Calculated properties

Crystal  Space group  Functional  Result
AgZn16Sn15As24N8  P1  DFT (r2SCAN)  volume of the conventional unit cell 1380 Å³; number of formula units Z 1
rosiaite-type CaSb2O6  -  PBE0  volume of the conventional unit cell (Z = 1) 120.5 Å³
Sn2GeMo3O12  Pnma  DFT (r2SCAN)  volume of the conventional unit cell 1256 Å³; number of formula units Z 4; volume per atom 17.45 Å³
LaFI2  P6_3/mmc  r2SCAN+D3(BJ)  volume of the conventional unit cell (Z = 2) 251.1 Å³
KAgSbCl6  C2  r2SCAN+SOC  volume of the conventional unit cell 549.9 Å³; number of atoms in the cell 18
Ir5Co  Cmmm  SevenNet-0 (machine-learned potential)  volume of the conventional unit cell (Z = 2) 168.0 Å³
Ac5Rh2O12  C2/m  DFT (r2SCAN)  volume of the conventional unit cell (38 atoms) 632.3 Å³; volume per atom 16.64 Å³
Cu2GaBSe4  I-4  DFT (r2SCAN)  volume of the conventional unit cell 308.6 Å³; number of formula units Z 2
SiO2  Cmcm  non-SCC DFTB (tight binding)  volume of the conventional unit cell 608.6 Å³; number of formula units Z 12
CaCu5-type LaCu5  -  optB86b-vdW  volume of the conventional unit cell 93.79 Å³; number of atoms in the cell 6; volume per atom 15.63 Å³
ZrTaNbSi6  P2  DFT (r2SCAN)  volume of the conventional unit cell 136.0 Å³; number of formula units Z 1; volume per atom 15.11 Å³
NdMgAg2  R-3m  DFT-PBEsol  volume of the conventional unit cell (hexagonal axes, Z = 3) 261.6 Å³